Ag7Rh in Fm-3m by r2SCAN meta-GGA => energy above hull 83 meV/atom, cohesive energy 3.11 eV/atom, states at Fermi level 0.39 per eV per atom, unenhanced Sommerfeld coefficient 7.28 mJ/(mol K²), density 10.63 g/cm³
Ag2GeHgS3Te in Cm by r2SCAN+rVV10 => vibrational entropy (50 K) 77.6 J/(mol K), vibrational entropy (100 K) 152.8 J/(mol K), vibrational entropy (200 K) 260.0 J/(mol K), vibrational entropy (298 K) 332.8 J/(mol K), vibrational entropy (600 K) 467.2 J/(mol K), vibrational entropy (1000 K) 568.0 J/(mol K)
CoPd2Se4 in C2/m by PBEsol+DMFT => electronic heat capacity coefficient γ 11.571 mJ/(mol K²)
Ti3Sn in Pm-3m, +0.8% biaxial strain in the (001) plane by PBEsol+DMFT => electronic heat capacity coefficient γ 17.908 mJ/(mol K²)
AgIn2Y3 in P-3m1 by r2SCAN meta-GGA => energy above hull 13 meV/atom, cohesive energy 3.86 eV/atom, states at Fermi level 0.62 per eV per atom, unenhanced Sommerfeld coefficient 8.82 mJ/(mol K²), density 6.48 g/cm³
GaNiPd in Pnma by r2SCAN meta-GGA => energy above hull 43 meV/atom, cohesive energy 4.31 eV/atom, states at Fermi level 0.51 per eV per atom, unenhanced Sommerfeld coefficient 3.57 mJ/(mol K²), density 9.91 g/cm³
La2O12Ta3Y in C2/c by a learned potential, harmonic, at constant volume, on a structure that the potential relaxed and DFT didn't => harmonic heat capacity at 298 K by a learned potential 342 J/(mol K)
MoGe in P213 by PBEsol+DMFT => electronic heat capacity coefficient γ 3.980 mJ/(mol K²)
SiTa in P213 by r2SCAN meta-GGA => energy above hull 118 meV/atom, cohesive energy 6.77 eV/atom, states at Fermi level 0.30 per eV per atom, unenhanced Sommerfeld coefficient 1.40 mJ/(mol K²), density 11 g/cm³, formation energy with spin-orbit coupling -0.470 eV/atom
amorphous Co44Fe20Si19B17 by r2SCAN meta-GGA (remark: a learned potential made the glass) => vibrational entropy at 300 K 2.84 k_B per atom, zero-point energy 52.1 meV/atom
VB in I41/amd, at 10 GPa by PBEsol+DMFT => electronic heat capacity coefficient γ 1.642 mJ/(mol K²)
Cu2Sb with Zn on 5 of 16 Cu sites and In on 2 of 8 Sb sites by r2SCAN meta-GGA (remark: it fails the test of stability) => volume change on forming from the elements -7.47 %, heat of formation 0.0162 eV/atom, energy above competing phases 0.103 eV/atom
Ba2Cu2Zn15 in R-3m by r2SCAN meta-GGA => energy above hull 89 meV/atom, cohesive energy 1.92 eV/atom, states at Fermi level 0.39 per eV per atom, unenhanced Sommerfeld coefficient 17.5 mJ/(mol K²), density 7.03 g/cm³
AsSSb2Sc4 in P2/m by r2SCAN meta-GGA => energy above hull 44 meV/atom, cohesive energy 4.84 eV/atom, states at Fermi level 0.29 per eV per atom, unenhanced Sommerfeld coefficient 5.52 mJ/(mol K²), density 4.97 g/cm³, formation energy with spin-orbit coupling -1.458 eV/atom
Dy5Ni2Sb in I4/mcm by r2SCAN meta-GGA => isochoric heat capacity (50 K) 109.6 J/(mol K), isochoric heat capacity (100 K) 168.0 J/(mol K), isochoric heat capacity (200 K) 190.4 J/(mol K), isochoric heat capacity (298 K) 195.2 J/(mol K), isochoric heat capacity (600 K) 198.4 J/(mol K), isochoric heat capacity (1000 K) 199.2 J/(mol K)
Ge3HfLa2Rh4 in P-4m2 by r2SCAN meta-GGA => energy above hull 16 meV/atom, cohesive energy 5.73 eV/atom, states at Fermi level 0.44 per eV per atom, unenhanced Sommerfeld coefficient 10.3 mJ/(mol K²), density 9.39 g/cm³, formation energy with spin-orbit coupling -0.963 eV/atom
MnRh2Pt in P4/mmm by r2SCAN meta-GGA => energy above hull 34 meV/atom, cohesive energy 5.29 eV/atom, states at Fermi level 0.69 per eV per atom, unenhanced Sommerfeld coefficient 6.56 mJ/(mol K²), density 13.39 g/cm³, formation energy with spin-orbit coupling -0.344 eV/atom
MgMn2Rh3 in P4/mmm by r2SCAN meta-GGA => energy above hull 8 meV/atom, cohesive energy 4.53 eV/atom, states at Fermi level 0.78 per eV per atom, unenhanced Sommerfeld coefficient 11.04 mJ/(mol K²), density 8.67 g/cm³
Mn2O6Pb in P-31m by r2SCAN+U, quasi-harmonic to first order, at constant pressure, with the electrons' part, if any => heat capacity at constant pressure at 300 K by r2SCAN+U 164.7 J/(mol K)
amorphous Sb50Te50 by r2SCAN+rVV10 (remark: a learned potential made the glass) => vibrational entropy at 300 K 6.09 k_B per atom, zero-point energy 16.8 meV/atom
Cs2I6Pd in Fm-3m by r2SCAN+rVV10 => isochoric heat capacity (50 K) 153.0 J/(mol K), isochoric heat capacity (100 K) 198.0 J/(mol K), isochoric heat capacity (200 K) 216.9 J/(mol K), isochoric heat capacity (298 K) 220.5 J/(mol K), isochoric heat capacity (600 K) 223.2 J/(mol K), isochoric heat capacity (1000 K) 224.1 J/(mol K)
Ga6YZr in P4/mmm by r2SCAN meta-GGA => energy above hull 41 meV/atom, cohesive energy 3.87 eV/atom, states at Fermi level 0.27 per eV per atom, unenhanced Sommerfeld coefficient 5.20 mJ/(mol K²), density 6.88 g/cm³
Ni2TaZr3 in Fmm2 by r2SCAN meta-GGA => energy above hull 50 meV/atom, cohesive energy 5.98 eV/atom, states at Fermi level 0.81 per eV per atom, unenhanced Sommerfeld coefficient 11.40 mJ/(mol K²), density 9.08 g/cm³, formation energy with spin-orbit coupling -0.258 eV/atom
BaO6Ru2Sr in Imm2 by PBEsol+DMFT => electronic heat capacity coefficient γ 71.61 mJ/(mol K²)
NbMo2Ni in R-3m by PBEsol+DMFT => electronic heat capacity coefficient γ 10.988 mJ/(mol K²)
AgCuInY in F-43m by r2SCAN meta-GGA => energy above hull 49 meV/atom, cohesive energy 3.68 eV/atom, states at Fermi level 0.34 per eV per atom, unenhanced Sommerfeld coefficient 3.16 mJ/(mol K²), density 7.96 g/cm³
Cu4O3Sr in Cm by PET-MAD, harmonic, at constant volume, on a structure that the potential relaxed and DFT didn't => harmonic heat capacity at 298 K by a learned potential 169.6 J/(mol K)
La2RuZn4 in P4/nmm, (100) surface, 3.5 Å film by PBEsol+DMFT => electronic heat capacity coefficient γ 6.895 mJ/(mol K²)
ordered Mg1.5Zn3.5Ga in R-3m by r2SCAN meta-GGA => energy above hull 72 meV/atom, cohesive energy 1.81 eV/atom, states at Fermi level 0.28 per eV per atom, unenhanced Sommerfeld coefficient 3.90 mJ/(mol K²), density 5.62 g/cm³
AuHfPt in P4/mmm by r2SCAN meta-GGA => energy above hull 44 meV/atom, cohesive energy 6.09 eV/atom, states at Fermi level 0.34 per eV per atom, unenhanced Sommerfeld coefficient 2.37 mJ/(mol K²), density 17.88 g/cm³, formation energy with spin-orbit coupling -0.937 eV/atom
Fe2STe in P4mm by PBEsol+DMFT => electronic heat capacity coefficient γ 10.644 mJ/(mol K²)
ordered MgZr0.5Ti0.5, (110)-cut slab, ~8 Å thick by PBEsol+DMFT => electronic heat capacity coefficient γ 6.388 mJ/(mol K²)